Computed values

Compound; Symmetry; Case; Theory; Result
PbB2ZrS3O3; P1; -; N12; "direction-averaged optical dielectric constant 5.756; long-wavelength index of refraction (isotropic average) 2.399"
Co2 O4 Sr1; #11; at 600 K; r2SCAN+U; "median speed of the phonons responsible for heat conduction along the hardest heat-flow direction 2.5 km s⁻¹; median lifetime of heat-carrying phonons along the direction of lowest thermal conductivity 11 ps"